We ran r²SCAN shifted to the HSE06 gap + spin-orbit coupling on Sr2PbS3 in Immm and found that its theoretical energy difference ΔE (absorption onset minus band gap) is 0.00 eV, its optical absorption edge at 10 μm⁻¹ (direct transitions only) is 2.45 eV, its 589 nm absorption coefficient due to k-conserving transitions is 0.00 per μm and its photovoltaic efficiency limit of a 0.5 μm film from direct optical transitions is 15.8 %.
When IrBr2Cl6 in C2/c is calculated with r²SCAN+rVV10 shifted to the HSE06 gap, the theoretical energy difference ΔE (absorption onset minus band gap) is 0.02 eV, the 589 nm absorption coefficient due to k-conserving transitions is 4.3 per μm and the photovoltaic efficiency limit of a 0.5 μm film from direct optical transitions is 29.8 %.
We ran r²SCAN shifted to the HSE06 gap on CrVS3 in R-3 and found that its theoretical energy difference ΔE (absorption onset minus band gap) is 0.00 eV, its optical absorption edge at 10 μm⁻¹ (direct transitions only) is 1.63 eV, its 589 nm absorption coefficient due to k-conserving transitions is 20 per μm and its photovoltaic efficiency limit of a 0.5 μm film from direct optical transitions is 31.7 %.
We ran r²SCAN+rVV10 shifted to the HSE06 gap on Cs4InSbBr12 in P4/mmm and found that its theoretical energy difference ΔE (absorption onset minus band gap) is 0.35 eV, its optical absorption edge at 10 μm⁻¹ (direct transitions only) is 1.83 eV, its 589 nm absorption coefficient due to k-conserving transitions is 8.7 per μm and its photovoltaic efficiency limit of a 0.5 μm film from direct optical transitions is 21.2 %.
We ran r²SCAN+rVV10 shifted to the HSE06 gap on C20H28S4 in P-1 and found that its theoretical energy difference ΔE (absorption onset minus band gap) is 0.04 eV, its optical absorption edge at 10 μm⁻¹ (direct transitions only) is 3.18 eV, its 589 nm absorption coefficient due to k-conserving transitions is 0.00 per μm and its photovoltaic efficiency limit of a 0.5 μm film from direct optical transitions is 10.8 %.
When Na2CuF6 in P21/c is calculated with r²SCAN shifted to the HSE06 gap, the theoretical energy difference ΔE (absorption onset minus band gap) is 0.02 eV, the optical absorption edge at 10 μm⁻¹ (direct transitions only) is 3.02 eV, the 589 nm absorption coefficient due to k-conserving transitions is 0.00 per μm and the photovoltaic efficiency limit of a 0.5 μm film from direct optical transitions is 8.0 %.
When NaGaSbH in P3m1 is calculated with r²SCAN shifted to the HSE06 gap, the theoretical energy difference ΔE (absorption onset minus band gap) is 0.39 eV, the 589 nm absorption coefficient due to k-conserving transitions is 4.1 per μm and the photovoltaic efficiency limit of a 0.5 μm film from direct optical transitions is 19.4 %.
We ran r²SCAN shifted to the HSE06 gap on ordered NaMgSb0.5P0.5 in P4mm and found that its theoretical energy difference ΔE (absorption onset minus band gap) is 0.61 eV, its optical absorption edge at 10 μm⁻¹ (direct transitions only) is 3.02 eV, its 589 nm absorption coefficient due to k-conserving transitions is 1.2 per μm and its photovoltaic efficiency limit of a 0.5 μm film from direct optical transitions is 22.9 %.
When CuSbS2 in Cc is calculated with r²SCAN shifted to the HSE06 gap, the theoretical energy difference ΔE (absorption onset minus band gap) is 0.07 eV, the optical absorption edge at 10 μm⁻¹ (direct transitions only) is 2.08 eV, the 589 nm absorption coefficient due to k-conserving transitions is 11 per μm and the photovoltaic efficiency limit of a 0.5 μm film from direct optical transitions is 28.0 %.
We ran r²SCAN+U shifted to the HSE06 gap on Sr2UPuO6 in P21/c and found that its theoretical energy difference ΔE (absorption onset minus band gap) is 0.15 eV, its optical absorption edge at 10 μm⁻¹ (direct transitions only) is 2.85 eV, its 589 nm absorption coefficient due to k-conserving transitions is 0.00 per μm and its photovoltaic efficiency limit of a 0.5 μm film from direct optical transitions is 10.5 %.
When K3IrF7 in Cm is calculated with r²SCAN shifted to the HSE06 gap, the theoretical energy difference ΔE (absorption onset minus band gap) is 0.03 eV, the optical absorption edge at 10 μm⁻¹ (direct transitions only) is 3.77 eV, the 589 nm absorption coefficient due to k-conserving transitions is 0.00 per μm and the photovoltaic efficiency limit of a 0.5 μm film from direct optical transitions is 3.9 %.
When ordered Rb0.5Na0.5ZnP in P-3m1 is calculated with r²SCAN shifted to the HSE06 gap, the theoretical energy difference ΔE (absorption onset minus band gap) is 0.07 eV, the optical absorption edge at 10 μm⁻¹ (direct transitions only) is 2.59 eV, the 589 nm absorption coefficient due to k-conserving transitions is 2.3 per μm and the photovoltaic efficiency limit of a 0.5 μm film from direct optical transitions is 26.1 %.
When PbS in Pnma is calculated with r²SCAN shifted to the HSE06 gap + spin-orbit coupling, the theoretical energy difference ΔE (absorption onset minus band gap) is 0.18 eV, the optical absorption edge at 10 μm⁻¹ (direct transitions only) is 1.81 eV, the 589 nm absorption coefficient due to k-conserving transitions is 20 per μm and the photovoltaic efficiency limit of a 0.5 μm film from direct optical transitions is 28.4 %.
We ran r²SCAN+rVV10 shifted to the HSE06 gap on RbCeTe4 in P4/nbm and found that its theoretical energy difference ΔE (absorption onset minus band gap) is 0.24 eV, its optical absorption edge at 10 μm⁻¹ (direct transitions only) is 2.09 eV, its 589 nm absorption coefficient due to k-conserving transitions is 11 per μm and its photovoltaic efficiency limit of a 0.5 μm film from direct optical transitions is 24.1 %.
We ran r²SCAN+rVV10 shifted to the HSE06 gap on CsAuP in Cmce and found that its theoretical energy difference ΔE (absorption onset minus band gap) is 0.57 eV, its optical absorption edge at 10 μm⁻¹ (direct transitions only) is 2.21 eV, its 589 nm absorption coefficient due to k-conserving transitions is 4.2 per μm and its photovoltaic efficiency limit of a 0.5 μm film from direct optical transitions is 15.0 %.
We ran r²SCAN+U+rVV10 shifted to the HSE06 gap on Cs3LiCr2Cl9 in C2/m and found that its theoretical energy difference ΔE (absorption onset minus band gap) is 0.02 eV, its optical absorption edge at 10 μm⁻¹ (direct transitions only) is 0.70 eV, its 589 nm absorption coefficient due to k-conserving transitions is 1.1 per μm and its photovoltaic efficiency limit of a 0.5 μm film from direct optical transitions is 15.3 %.
When Na2Mn2PdO6 in C2/m is calculated with r²SCAN+U shifted to the HSE06 gap, the theoretical energy difference ΔE (absorption onset minus band gap) is 0.13 eV, the optical absorption edge at 10 μm⁻¹ (direct transitions only) is 2.91 eV, the 589 nm absorption coefficient due to k-conserving transitions is 0.00 per μm and the photovoltaic efficiency limit of a 0.5 μm film from direct optical transitions is 8.3 %.
We ran r²SCAN shifted to the HSE06 gap on PrZn3As3 in P63/mmc (remark: 4f levels left out) and found that its theoretical energy difference ΔE (absorption onset minus band gap) is 1.18 eV, its optical absorption edge at 10 μm⁻¹ (direct transitions only) is 1.83 eV, its 589 nm absorption coefficient due to k-conserving transitions is 23 per μm and its photovoltaic efficiency limit of a 0.5 μm film from direct optical transitions is 3.2 %.
When C8H9CuN5O3S in P-1 is calculated with r²SCAN+rVV10 shifted to the HSE06 gap, the theoretical energy difference ΔE (absorption onset minus band gap) is 0.32 eV, the optical absorption edge at 10 μm⁻¹ (direct transitions only) is 3.40 eV, the 589 nm absorption coefficient due to k-conserving transitions is 0.00 per μm and the photovoltaic efficiency limit of a 0.5 μm film from direct optical transitions is 10.3 %.
We ran r²SCAN+rVV10 shifted to the HSE06 gap on C10H6N2O2 in P-1 and found that its theoretical energy difference ΔE (absorption onset minus band gap) is 0.05 eV, its optical absorption edge at 10 μm⁻¹ (direct transitions only) is 2.73 eV, its 589 nm absorption coefficient due to k-conserving transitions is 0.00 per μm and its photovoltaic efficiency limit of a 0.5 μm film from direct optical transitions is 8.6 %.
When SrPbSiS4 in P21/m is calculated with r²SCAN shifted to the HSE06 gap + spin-orbit coupling, the theoretical energy difference ΔE (absorption onset minus band gap) is 0.14 eV, the optical absorption edge at 10 μm⁻¹ (direct transitions only) is 3.22 eV, the 589 nm absorption coefficient due to k-conserving transitions is 0.00 per μm and the photovoltaic efficiency limit of a 0.5 μm film from direct optical transitions is 7.0 %.
When V3O4F2 in P1 is calculated with r²SCAN+U shifted to the HSE06 gap, the theoretical energy difference ΔE (absorption onset minus band gap) is 0.03 eV, the optical absorption edge at 10 μm⁻¹ (direct transitions only) is 1.35 eV, the 589 nm absorption coefficient due to k-conserving transitions is 35 per μm and the photovoltaic efficiency limit of a 0.5 μm film from direct optical transitions is 31.7 %.
We ran r²SCAN shifted to the HSE06 gap on Li8Bi2PdO10 in C2/m and found that its theoretical energy difference ΔE (absorption onset minus band gap) is 0.49 eV, its optical absorption edge at 10 μm⁻¹ (direct transitions only) is 3.67 eV, its 589 nm absorption coefficient due to k-conserving transitions is 0.00 per μm and its photovoltaic efficiency limit of a 0.5 μm film from direct optical transitions is 4.4 %.
We ran r²SCAN+rVV10 shifted to the HSE06 gap on K2PtI6 in P4/mnc and found that its theoretical energy difference ΔE (absorption onset minus band gap) is 0.14 eV, its optical absorption edge at 10 μm⁻¹ (direct transitions only) is 1.84 eV, its 589 nm absorption coefficient due to k-conserving transitions is 21 per μm and its photovoltaic efficiency limit of a 0.5 μm film from direct optical transitions is 27.6 %.